We ran r2SCAN+rVV10 on CuTa₂S₄ (P3m1) and found that its calculated band gap with spin-orbit coupling is 0.00 eV.
When SrLaON (R3m) is calculated with r2SCAN, the electron Frohlich coupling is 1.99, the electron polaron binding is 121 meV, the electron polaron mass is 0.96 m_e and the mean longitudinal polar phonon is 59 meV.
We ran r2SCAN on La3Rh2Zn2Si4 (Immm) and found that its nearest neighbours (Si–Si) is 2.39 Å, its nearest neighbours (Zn–Si) is 2.41 Å, its nearest neighbours (Rh–Si) is 2.42 Å, its nearest neighbours (La–Si) is 3.20 Å and its nearest neighbours (La–Zn) is 3.23 Å.
We ran r2SCAN on HfPd₆In₅ (Cmmm) and found that its states at the Fermi level per eV per atom of its element (Hf 5d) is 0.71, its states at the Fermi level per eV per atom of its element (Pd 4d) is 0.17, its states at the Fermi level per eV per atom of its element (In 5s) is 0.072 and its states at the Fermi level per eV per atom of its element (In 5p) is 0.27.